Mn2Gd2O5 (Pbam) by PBE+U -> unit cell volume (18 atoms) 258.8 Å³
Bi2CeLi3 (P-3m1) by DFT (PBEsol) -> unit cell volume (Z = 1) 138.1 Å³
chalcopyrite BeSiAs2 (I-42d) by B3LYP -> unit cell volume (16 atoms) 312.2 Å³, volume per atom 19.51 Å³
Ba3C2Te2 (P-3m1) by r2SCAN meta-GGA -> unit cell volume (7 atoms) 245.3 Å³
PbZr3Ca4O12 (Im-3m) by r2SCAN+rVV10 -> unit cell volume (Z = 2) 559.2 Å³
V3Hf2Ge4 (P21/c) by r2SCAN meta-GGA -> unit cell volume 279.5 Å³, number of formula units Z 2
MnNaK2F6 (I4/m) by r2SCAN+U -> unit cell volume 283.8 Å³, number of formula units Z 2
Cu2Au13 (P-1) by DFT (PBEsol) -> unit cell volume (Z = 1) 245.4 Å³
Sc4As2O (I4/mmm) by r2SCAN meta-GGA -> unit cell volume (Z = 2) 247.5 Å³, volume per atom 17.68 Å³
Al3P2As (P3m1) by PET-OMAD-S (machine-learned potential) -> unit cell volume (6 atoms) 127.5 Å³, volume per atom 21.24 Å³
MgCu2-type Al2Sc by DFT (PBEsol) -> unit cell volume 426.9 Å³, number of atoms in the cell 24, volume per atom 17.79 Å³
ordered Fe3Ga0.5Al0.5 (P4/mmm) by r2SCAN meta-GGA -> unit cell volume (8 atoms) 96.56 Å³
AlB2P3 (Cmc21) by MACE-MPA-0 (machine-learned potential) -> unit cell volume (Z = 4) 340.8 Å³
Cu2NaAsS4 (I-42m) by r2SCAN meta-GGA -> unit cell volume (Z = 2) 320.5 Å³, volume per atom 20.03 Å³
HfS2 (P63mc) by PBE+D3(BJ) -> unit cell volume 131.0 Å³, number of atoms in the cell 6, volume per atom 21.84 Å³
NaCu2U2S6 (P-1) by r2SCAN meta-GGA -> unit cell volume (Z = 1) 253.0 Å³, volume per atom 23.00 Å³
Sr3O5H4 (P-3m1) by r2SCAN+rVV10 -> unit cell volume (12 atoms) 162.0 Å³, volume per atom 13.50 Å³
NbAlCN (P-6m2) by vdW-DF3-opt2 -> unit cell volume (8 atoms) 80.24 Å³, volume per atom 10.03 Å³
ScBa2O3F (P4/nmm) by HSE06 hybrid DFT -> unit cell volume 234.0 Å³, number of atoms in the cell 14
Sr4V4O11 (C2) by r2SCAN meta-GGA -> unit cell volume (Z = 2) 491.7 Å³
Zn3Cd4Se7 (R3m) by PET-OMat-S (machine-learned potential) -> unit cell volume (hexagonal axes, 42 atoms) 1140 Å³, volume per atom 27.15 Å³
Zr3CN2 (Immm) by DFT (PBEsol) -> unit cell volume (12 atoms) 145.3 Å³
LiSr2Pt4Si3 (P-4m2) by r2SCAN meta-GGA -> unit cell volume 183.0 Å³, number of formula units Z 1
Ta6AsSe (P21/m) by r2SCAN meta-GGA -> unit cell volume (16 atoms) 290.6 Å³
ZnV2Ti3 (P4/mmm) by r2SCAN meta-GGA -> unit cell volume 95.40 Å³, number of formula units Z 1, volume per atom 15.90 Å³
chalcopyrite GaCuTe2 by DFT (PBE) -> unit cell volume (Z = 4) 453.2 Å³
Mg2Cd5Se2Te5 (R3m) by SevenNet-l3i5+D3(BJ) (machine-learned potential) -> unit cell volume (hexagonal axes, 42 atoms) 1355 Å³, volume per atom 32.27 Å³
spinel CuCo2S4 by r2SCAN meta-GGA -> unit cell volume 837.3 Å³, number of atoms in the cell 56
In3ZnLa6Li3Se16 (R3c) by r2SCANh -> unit cell volume (hexagonal axes, Z = 6) 4599 Å³
In2CH2 (P-3m1) by r2SCAN meta-GGA -> unit cell volume 87.01 Å³, number of formula units Z 1
NbTaLi2O6 (R-3) by DFT (PBEsol) -> unit cell volume (hexagonal axes) 317.3 Å³, number of formula units Z 3
ReW4 (C2/m) by DFT (PBE) -> unit cell volume (Z = 2) 158.9 Å³, volume per atom 15.89 Å³